Simulation summary

Within r2SCAN, WOs3K2O12 in Cm is found to have an absolute local spin moment on Os including SOC of 0.87 Bohr magnetons.

Within r2SCAN, Gd4ZrO4Se4 in C2/m is found to have an electron effective mass m* of 0.56 m_e.

Pu4SrO12 in C2/m was studied in r²SCAN+U, where its volume equals 16.9 Å³ per atom.

NiMg2O3 in Immm was studied in r²SCAN+U, where its mean Bader effective charge QB of Mg equals 1.75 e, its mean Bader effective charge QB of Ni equals 1.25 e and its mean Bader effective charge QB of O equals -1.58 e.

Cl replacing O (Cl_O) in Pb2O3 (lead sesquioxide) in R-3 was studied in r²SCAN+rVV10 with HSE06 band edges (remark: further charges may be stable), where its ε(1-/1+) − Ev equals 1.55 eV and its Ec − ε(1-/1+) equals 0.73 eV.

Within HSE06, AlNSBr3 in P21/c is found to have a calculated Eg (direct) of 2.69 eV and a calculated band gap in the presence of spin-orbit coupling of 2.62 eV.

Within HSE06, a neutral Sb-site vacancy (V_Sb) in GaNi4Zr2Sb in P-3m1 (32-site supercell, all Δμ = 0 relative to the elemental phases) (remark: doubtful: it includes the strain energy of another functional's geometry) is found to have a formation energy E_f of 3.60 eV.

Ga2FeTe5 in R-3m was studied in r²SCAN+rVV10, where its maximum on-site magnetic moment equals 2.73 Bohr magnetons, its saturation magnetic polarisation Js equals 0.00 T, its absolute value of the spin polarization at EF equals 0.00 % and its magnetic energy difference ΔE = E_other − EFM (lowest-energy other order) equals -54 meV per magnetic atom.

AgCu4Ca2Ge3 in P-4m2 was studied in r2SCAN, where its mean Bader effective charge QB of Ca equals 1.42 e, its mean Bader effective charge QB of Cu equals -0.24 e, its mean Bader effective charge QB of Ag equals -0.31 e and its mean Bader effective charge QB of Ge equals -0.52 e.

N replacing C (N_C) in CaB2C2 in I4/mcm was studied in HSE06, where its ε(0/1+) − Ev equals 0.97 eV and its Ec − ε(0/1+) equals 0.03 eV.

Within r2SCAN, InPd2Ge in P21/m is found to have an elastic constant C46 of -6.2 GPa.

Within r2SCAN, MgNaRbO2 in C2/c is found to have a mean Bader effective charge QB of Rb of 0.79 e, a mean Bader effective charge QB of Na of 0.84 e, a mean Bader effective charge QB of Mg of 1.70 e and a mean Bader effective charge QB of O of -1.67 e.

Within TM, AgSO4 in P-1 (+3% biaxial strain in the (010) plane, other dimensions held) is found to have a calculated energy band gap of 0.00 eV.

Within r2SCAN, ScWRu2 in P4/mmm is found to have a ΔEf of -0.28 eV per atom.

Within LAK, In5NiMn4 in P4/mmm is found to have a total magnetic moment per atom of 1.50 Bohr magnetons per atom.

PtIr3Sr2Ge4 in P-4m2 was studied in r2SCAN, where its ωp equals 3.60 eV, its rms electron group velocity at EF equals 3.85 ×10⁵ m/s, its ρ0λ product equals 17.2 ×10⁻¹⁶ Ω m², its minimum plasma frequency equals 2.01 eV, its largest principal value of ωp equals 4.18 eV and its ρ × λ (best axis) equals 13.3 ×10⁻¹⁶ Ω m².

Within r2SCAN, Hf4Co3Rh in R-3m is found to have a n(Hf 5d) per atom summed over filled states of 3.1, a barycentre of the filled part of the Hf 5d band referenced to the Fermi energy of -2.77 eV, a n(Co 3d) per atom summed over filled states of 7.7, a barycentre of the filled part of the Co 3d band referenced to the Fermi energy of -2.59 eV, a n(Rh 4d) per atom summed over filled states of 8.2 and a barycentre of the filled part of the Rh 4d band referenced to the Fermi energy of -3.66 eV.

AlNa3B4O9 in P21/m was studied in r2SCAN, where its n(Al 3p) per atom summed over filled states equals 0.7, its normalized first moment of the occupied Al 3p projected density of states about the VBM equals -3.69 eV, its n(B 2p) per atom summed over filled states equals 1.1, its normalized first moment of the occupied B 2p projected density of states about the VBM equals -4.88 eV, its n(O 2p) per atom summed over filled states equals 5.0 and its normalized first moment of the occupied O 2p projected density of states about the VBM equals -2.78 eV.

Within r²SCAN+rVV10, H2TeO4 (metatelluric acid) in Pc is found to have a volume of 9.5 Å³ per atom.

Within r2SCAN, Co4Ba3Si16 in I4/mmm is found to have a free-carrier plasma energy without interband screening of 3.07 eV, a smallest principal value of unscreened ħω_p of 2.94 eV, a lowest plasmon frequency of 15.39 eV, a solar absorptivity of the opaque material of 42 %, a light transmittance τv of a 10 nm layer of 23 % and a hyperbolic window width of 0.00 eV.

Within r2SCAN, Co2Ba4O9 in P-3m1 is found to have a ΔEf of -2.00 eV per atom.

Within r2SCAN, Ga4ZnSc in Immm is found to have an absorption cross section per unit volume of a small sphere in water from 400 to 700 nm of 8.1 μm²/μm³ and an absorption cross section per unit volume of a small sphere in water from 700 to 1350 nm of 2.8 μm²/μm³.

Within r2SCAN, Ga2Cu4LaCa2 in C2/m is found to have a nearest-neighbour bond length d(Cu–Ga) of 2.48 Å, a nearest-neighbour bond length d(La–Cu) of 2.96 Å and a nearest-neighbour bond length d(Ca–Cu) of 2.97 Å.

Within r2SCAN, InIrY4Ge4 in C2/m is found to have a ρλ along the worst axis of 93.2 ×10⁻¹⁶ Ω m².

Within r²SCAN+U, VMgY2O6 in R-3 is found to have a vanadium site moment of 0.78 Bohr magnetons.

C replacing S (C_S) in cubic zinc sulphide was studied in HSE06, where its ε(2-/1-) − Ev equals 2.03 eV and its Ec − ε(2-/1-) equals 1.34 eV.

Within SevenNet-0 (machine-learned potential), Cr replacing Mn (Cr_Mn) (site 1 of 3) in GaMn in R-3m (1-in-13 replacement) is found to have a substitutional energy of -0.19 eV.

Within r2SCAN, Cr2CoSe3S in Cm is found to have a root mean square displacement (RMSD) of Co along the crystallographic a axis at 298 K of 0.104 Å, a √⟨u_b²⟩ of Co at 298 K of 0.112 Å, a root mean square atomic displacement (Co, ∥ c, 298 K) of 0.096 Å, a root mean square displacement (RMSD) of Cr along the crystallographic a axis at 298 K of 0.082 Å, a √⟨u_b²⟩ of Cr at 298 K of 0.075 Å and a root mean square atomic displacement (Cr, ∥ c, 298 K) of 0.078 Å.

Within r²SCAN with HSE06 band edges, interstitial H in CaZn3O4 in Cm is found to have an ε(0/1+) − Ev of 2.98 eV and an Ec − ε(0/1+) of 0.04 eV.

Within r2SCAN, Zn6Y2Sr in P6/mmm is found to have a free-carrier plasma energy without interband screening of 4.51 eV, a smallest principal value of unscreened ħω_p of 3.90 eV, a lowest plasmon frequency of 12.43 eV, a plasmonic quality factor −ε1/ε2 at 633 nm of 1.0, a solar absorptivity of the opaque material of 34 % and a light transmittance τv of a 10 nm layer of 49 %.

Within r²SCAN+rVV10 with HSE06 band edges, ZnSe(111)A/ThO2(111), lattice match 2 is found to have a VBM of the film relative to the substrate of 2.47 eV and a CBM of the film relative to the substrate of -1.22 eV.

Within r2SCAN, BeLiB14 in Imma is found to have a mean Bader effective charge QB of Li of 0.91 e, a mean Bader effective charge QB of Be of 1.72 e and a mean Bader effective charge QB of B of -0.19 e.